Computed values

[HSE06] silver yttrium sulfide (AgYS2) in I41md, #109: calculated smallest direct gap = 3.15 eV
[HSE06+D3] potassium copper fluoride (KCuF4) in I4/mcm, #140: calculated smallest direct gap = 4.26 eV, D_calc = 3.24 g/cm³
[r²SCAN+U] rhombohedral bismuth ferrite: calculated smallest direct gap = 2.70 eV
[HSE06] Ba(SeH)2 in P-1, #2: calculated smallest direct gap = 4.21 eV